With DFT (r2SCAN), we obtain for In2Ge2ScGaTe6 (space group C2) a volume of the conventional unit cell of 690.8 Å³ and a number of atoms in the cell of 24.

Calculations on CrB4 (space group Immm) with PET-OMat-S (machine-learned potential) yield a unit-cell volume (10 atoms) of 74.21 Å³.

With PBE0, we obtain for NaAuF4 (space group I4/mcm) a cell volume V of 344.9 Å³ and a number of formula units Z of 4.

Calculations on Au3Ga3Sb2 (space group Pmm2, No. 25) with DFT (PBE) yield a cell volume V (Z = 1) of 189.0 Å³.

With hybrid DFT (HSE06), we obtain for Br3CsK2 (space group P-3m1, No. 164) a unit cell volume of 245.9 Å³ and a number of formula units Z of 1.

With rMS-RPBEl, we obtain for cadmium monosulfide (space group P3121, No. 152) a conventional cell volume of 138.8 Å³ and a number of formula units Z of 3.

Calculations on BiMnO6Sr2 (space group C2/m, No. 12) with MACE-MPA-0 (machine-learned potential) yield a unit cell volume of 275.3 Å³, a number of formula units Z of 2 and a volume per atom of 13.76 Å³.

Calculations on AlGa2InSb4 (space group C2/m, No. 12) with MACE-MPA-0 (machine-learned potential) yield a unit cell volume (16 atoms) of 404.9 Å³ and a volume per atom of 25.31 Å³.

Calculations on HfPdP (space group P-62m) with DFT (r2SCAN) yield a volume of the unit cell of 141.0 Å³ and a number of formula units Z of 3.

With DFT (r2SCAN), we obtain for Mn4NiPt5 (space group Pmmm) a volume of the conventional unit cell (Z = 1) of 143.6 Å³.

Calculations on Fe13O15 (space group P-1, No. 2) with r2SCAN+U yield a cell volume (Z = 1) of 295.4 Å³.

With DFT (r2SCAN), we obtain for Mo2NiTi3 (space group P4/mmm, No. 123) a cell volume (6 atoms) of 89.81 Å³ and a volume per atom of 14.97 Å³.

With DFT (PBEsol), we obtain for rocksalt rubidium chloride (space group Fm-3m, No. 225) a volume of the conventional unit cell (Z = 4) of 280.2 Å³ and a volume per atom of 35.03 Å³.

Calculations on C2Hf4SbTe (space group P-6m2, No. 187) with DFT (PBEsol) yield a unit cell volume (8 atoms) of 136.1 Å³.

Calculations on Al2S3 (space group C2/m) with r2SCAN-L yield a cell volume V of 372.0 Å³ and a number of atoms in the cell of 20.

With MS2, we obtain for zirconium monosilicide (space group F-43m, No. 216) a volume of the conventional unit cell of 225.8 Å³ and a number of atoms in the cell of 8.

With DFT (PBEsol), we obtain for Fe2Sn3Pb (space group Fmm2) a unit-cell volume (Z = 4) of 452.0 Å³.

Calculations on Ca2Ge4Mg3Pb2S16Tl2 (space group I-42d, No. 122) with hybrid DFT (HSE06) yield a cell volume (116 atoms) of 2784 Å³.

Calculations on InZr2 (space group Cmcm, No. 63) with MACE-MPA-0 (machine-learned potential) yield a cell volume V (Z = 4) of 268.3 Å³ and a volume per atom of 22.35 Å³.

Calculations on Cd3MgS3Te (space group P3m1, No. 156) with DFT (r2SCAN) yield a cell volume of 215.6 Å³, a number of formula units Z of 1 and a volume per atom of 26.95 Å³.

Calculations on silver indium ditelluride (space group I-42m, No. 121) with DFT (PBEsol) yield a unit-cell volume of 526.7 Å³, a number of atoms in the cell of 16 and a volume per atom of 32.92 Å³.

With PET-MAD-S 1.6+D3(BJ) (machine-learned potential), we obtain for Y3CuSnS7 (space group P63) a cell volume V (24 atoms) of 502.9 Å³.

Calculations on Cd2Mg2S3Se (space group Cmm2, No. 35) with DFT (r2SCAN) yield a unit-cell volume (16 atoms) of 396.8 Å³.

Calculations on Br2Cl4Rb2Ti (space group I4/mmm, No. 139) with r2SCAN+D3(BJ)-ATM yield a cell volume V of 516.0 Å³ and a number of atoms in the cell of 18.